Compound	Space group	Case	lab value	Theory	Remark	Result
lithium iodide (110) (Fm-3m) on top of Cu2HgSiTe4(110) (I-42m), coincidence cell 3	-	-	-	r²SCAN+rVV10 with HSE06 band edges	-	valence-band edge of the film above that of the substrate -1.28 eV; conduction-band edge of the film above that of the substrate 2.99 eV
triclinic ordered Hf0.875Zr0.125O2	No. 1	interstitial hydrogen atom	-	DFT-HSE06	-	(+/−) level relative to the valence band maximum 3.99 eV; (+/−) level's depth below the conduction band minimum 1.92 eV
tetragonal HfNb2N	No. 129	(001)-plane biaxial strain: +3%	-	r²SCAN+SOC	doubtful: the average over energy may be far from the value at the Fermi level itself, and can even change the other way	DOS within ~0.2 eV of EF 0.624 states/eV per atom
Hf2FeB2	P4/mbm	-	-	DFT-r2SCAN	-	ρλ figure of merit along the worst transport axis 39.9 ×10⁻¹⁶ Ω m²
CaZr2Pd3	P4/mmm	-	-	DFT-r2SCAN	-	electric field gradient (EFG) Vzz at calcium nuclei -2.97 ×10²¹ V/m²; (Vxx − Vyy)/Vzz at the Ca site 0.00; Ca quadrupolar coupling magnitude 2.93 MHz; highest-frequency Ca NQR line 0.628 MHz; electric field gradient (EFG) Vzz at zirconium nuclei 2.46 ×10²¹ V/m²; (Vxx − Vyy)/Vzz at the Zr site 0.00
tetragonal Cu2CrSiS4	No. 121	-	-	DFT-r2SCAN	-	ab-plane effective electron mass 1.1 m0; electron effective mass along c 1.8 m0
orthorhombic HfCuSi	No. 62	-	-	DFT-r2SCAN	-	atomic volume 15.0 Å³ per atom
high-BaSi2O5	-	-	-	DFT-r2SCAN	-	highest infrared-active longitudinal optical mode frequency 1182 cm^-1
orthorhombic La3Ni4Sb4	No. 71	-	-	DFT-r2SCAN	-	volumetric mass density 7.68 g/cm³
antiferroelectric KCN	-	+6.75% [001]/[100] shear strain	unstrained KCN (Fm-3m): refractive index 1.41 (single crystal, at 589 nm, 298 K)	r²SCAN+D3(BJ)	-	lowest optical phonon frequency at Γ (imaginary shown as negative) 52.21 cm^-1; mean clamped-ion dielectric constant 2.049; isotropically averaged refractive index n(λ → ∞) 1.431
cubic AgPtAs	No. 216	-	-	DFT-HSE06	-	atomic volume 19.1 Å³ per atom
CoCu2Al3	P4/mmm	-	-	DFT-r2SCAN	-	shear modulus G 84.2 GPa; Young's modulus (Y) 213 GPa; ν 0.26; volumetric mass density 5.96 g/cm³; bulk modulus −V(∂P/∂V) 150 GPa; AU 1.3
monoclinic SnHfO3	No. 11	-	-	MS2	doubtful	electron effective mass 1.08 m0
Hf3NbCo8	R3m	-	-	DFT-r2SCAN	-	atomic volume 13.5 Å³ per atom
Cu2InAlSe4	I-42m	-	-	r²SCAN shifted to the HSE06 gap	-	calculated absorption onset energy minus bandgap 0.03 eV; absorption threshold for vertical transitions at α = 10 μm⁻¹ 2.39 eV; direct absorption coefficient at 589 nm 6.2 per μm; maximum theoretical PV efficiency for a 0.5-micrometer-thick absorber (direct absorption only) 31.7 %
hcp Dy	-	-	saturation moment per atom 10.2 μB (extrapolated to 0 K)	optB86b-vdW	4f moments left out	net magnetization 0.00 μ_B/atom
orthorhombic MnNiPdPt	No. 47	-	-	DFT-r2SCAN	-	saturation magnetization 1.14 T; degree of spin polarisation at the Fermi energy -33 %
Sc2InB2	Cmmm	-	-	DFT-r2SCAN	metallic, and in good metals electrons carry most of the heat	K/G 1.27; speed of longitudinal sound waves 6.74 km s⁻¹; sound velocity vT (shear mode) 4.18 km s⁻¹; Debye-averaged speed of sound 4.61 km s⁻¹; T_Debye 561 K; minimum lattice thermal conductivity κ_min 1.4 W/mK
rhombohedral PbNb2O6	No. 160	-	-	r²SCANh	without LO-TO splitting	highest-frequency Γ mode without LO–TO splitting 937 cm^-1
CrCoIr6	P-6m2	-	-	DFT-r2SCAN	-	abs. cross section per particle volume (small sphere in water, 400–700 nm) 7.3 μm²/μm³; abs. cross section per particle volume (small sphere in water, 700–1350 nm) 3.1 μm²/μm³
monoclinic Rb6InP3S14	No. 15	indium vacancy	-	DD-RSH-CAM	-	(+/0) level relative to the valence band maximum 1.15 eV; (+/0) level's depth below the conduction band minimum 3.06 eV; (0/−) level relative to the valence band maximum 1.46 eV; (0/−) level's depth below the conduction band minimum 2.75 eV
rhombohedral ordered GeTe0.5Se0.5	No. 160	tellurium-on-germanium antisite, at (0, 0, 0.17) on Wyckoff site 3a, growth optimized to form this defect	-	r²SCAN+rVV10 with HSE06 band edges	further charges may be stable	defect formation energy at mid-gap 0.24 eV
β-NaFeO2-type LiGaSe2	-	-	band gap 3.65 eV (single crystal, 298 K)	DFT-r2SCAN	-	calculated direct band gap 2.73 eV
Ni2O3	R-3c	(10-14) surface	-	DFT-r2SCAN	-	E_vac − EF 6.45 eV